Calculated properties

Crystal & Space group & System & Theory & Remark & Result \\
\hline
Mg₃Cr₂Si₃O₁₂ garnet & - & - & r2SCAN+U & - & B/G ratio 2.39; compressional wave velocity 8.15 km/s; v_t 4.22 km/s; v_m 4.73 km/s; characteristic Debye temperature Θ 658 K; κ_min 2.0 W/(m·K) \\
SrHgTc₂O₈ & P3̄m1 & - & r2SCAN+rVV10 shifted to the HSE06 gap & - & calculated onset–gap separation (E_onset − E_gap) 0.00 eV; direct absorption edge (α = 10 μm⁻¹) 2.75 eV; absorption coefficient at 589 nm from direct transitions 0.00 per μm; ideal solar cell efficiency for a 0.5 μm thick absorber with direct absorption only 12.8 % \\
enargite (Cu₃AsS₄) & - & n-type conduction & r2SCAN + SOC & The undoped crystal's own electrons and holes change the coefficient by 10 μV/K or more up to 10¹⁸ per cm³ at 300 K, up to 10¹⁹ at 600 K and up to 10²⁰ at 900 K, and the second set's often at heavier doping and lower temperature too. Those values hang on the gap, and on giving electrons and holes the same relaxation time. r2SCAN usually makes a gap too narrow. HSE06 gives these bands a gap of 0.94 eV & 600 K Seebeck coefficient when doped to 1e+18 carriers per cubic centimeter -112 uV/K; 600 K Seebeck coefficient when doped to 1e+19 carriers per cubic centimeter -201 uV/K; 600 K Seebeck coefficient when doped to 1e+20 carriers per cubic centimeter -216 uV/K; 600 K Seebeck coefficient when doped to 1e+21 carriers per cubic centimeter -101 uV/K \\
AgMgInSe₃ & Cm & - & r²SCAN & - & average volume per atom 28 Å³/atom \\
Ba₇Ti(BO₃)₆ & R3̄ & - & r²SCAN & - & wavenumber of the most intense infrared band 1119 cm^-1; intensity of the strongest IR band 6755 km/mol; infrared intensity sum 29167 km/mol; highest polar LO phonon frequency 1348 cm^-1 \\
beta-Si₃N₄ & - & P-on-Si substitution neighboring an interstitial H atom & r²SCAN & - & pair binding energy (positive = bound) for P_Si¹⁺ + Hᵢ¹⁺ -> (P_Si–Hᵢ)²⁺ -0.63 eV; pair binding energy (positive = bound) for P_Si¹⁺ + Hᵢ¹⁻ -> (P_Si–Hᵢ)⁰ 1.46 eV; pair binding energy (positive = bound) for P_Si¹⁻ + Hᵢ¹⁻ -> (P_Si–Hᵢ)²⁻ 0.84 eV \\
Ba₃HfO₅ & P4/nmm & - & r²SCAN & - & E_form -3.1 eV/atom \\
Ni₃RhB₂ & C2/m & - & r²SCAN & - & Ni-3d N(E_F) per eV per Ni atom 0.40; Rh-4d N(E_F) per eV per Rh atom 0.59; B-2p N(E_F) per eV per B atom 0.098 \\